DFT results

Q: What does r2SCAN with spin–orbit coupling give for VS2 (R-3m)?
A: The V orbital moment for magnetization along the c axis is -0.013 μ_B and the m_L(V) with spins along the a direction is -0.019 μ_B.